Formula  Symmetry  System  Functional  Result
Sr₂Au₃InAl₄  P4̄m2, No. 115  -  r2SCAN meta-GGA  density of states at the Fermi level with spin-orbit coupling 0.42 per eV per atom
TiTaCAs  P6₃mc, No. 186  -  r2SCAN meta-GGA  interband contribution to ε2 at 0.5 eV 62; interband contribution to ε2 at 0.75 eV 48; interband contribution to ε2 at 1 eV 39; interband contribution to ε2 at 1.25 eV 31; interband contribution to ε2 at 1.5 eV 27; interband contribution to ε2 at 2 eV 18
Hf₃NbFe₈  R3m, No. 160  -  r2SCAN meta-GGA  ħω_p 3.36 eV; Fermi velocity vF (rms) 3.34 ×10⁵ m/s; ρλ 15.3 ×10⁻¹⁶ Ω m²; minimum plasma frequency 3.23 eV; maximum Drude plasma frequency 3.43 eV; product of resistivity and electron mean free path along the most favourable axis 14.8 ×10⁻¹⁶ Ω m²
Ga₄GeSb₂Te  I4̄2m, No. 121  point defect Ge_{Sb}  HSE06 hybrid DFT  (0/−) defect level above the top of the valence band 0.01 eV; (0/−) defect level below the bottom of the conduction band 0.90 eV